Calculated properties

| compound | space group | functional | vibrational free energy (50 K) [meV/atom] | vibrational free energy (100 K) [meV/atom] | vibrational free energy (200 K) [meV/atom] | vibrational free energy (298 K) [meV/atom] | vibrational free energy (600 K) [meV/atom] | vibrational free energy (1000 K) [meV/atom] |
|---|---|---|---|---|---|---|---|---|
| Na3LiP2O7 | C222_1 | DFT-r2SCAN | 82 | 80 | 71 | 54 | -29 | -192 |